With non-SCC DFTB (tight binding), we obtain for silicon carbide (SiC) (P3m1, no. 156) a volume of the conventional unit cell (Z = 5) of 105.4 Å³.
Calculations on CaMnS3 (P63mc) with MACE-MPA-0 (machine-learned potential) yield a unit-cell volume (Z = 2) of 201.5 Å³.
With PBEsol, we obtain for rock-salt SnS (Fm-3m) a unit cell volume (8 atoms) of 188.3 Å³.
With mBEEF, we obtain for SrGaN (P4/nmm, no. 129) a conventional cell volume of 115.2 Å³ and a number of formula units Z of 2.
With PBE, we obtain for lithium chloride (LiCl) (P63/mmc, no. 194) a unit cell volume (4 atoms) of 68.10 Å³.
With PET-OMat-S (machine-learned potential), we obtain for CrCu8 (I4/mmm, no. 139) a unit cell volume (Z = 2) of 218.1 Å³.
With HSE06, we obtain for SnFCl (P4/nmm, no. 129) a unit cell volume of 120.1 Å³, a number of formula units Z of 2 and a volume per atom of 20.02 Å³.
With SevenNet-l3i5 (machine-learned potential), we obtain for Co2GeSi (P21, no. 4) a volume of the unit cell of 93.49 Å³, a number of atoms in the cell of 8 and a volume per atom of 11.69 Å³.